Within r2SCAN meta-GGA, Sc<sub>5</sub>Cu<sub>2</sub> in C2/c is found to have a number of interstitial electrons per formula unit of 0.40.
Within r2SCAN meta-GGA, Ba<sub>6</sub>Sn<sub>2</sub>N in P2<sub>1</sub>/c is found to have a number of interstitial electrons per formula unit of 0.34.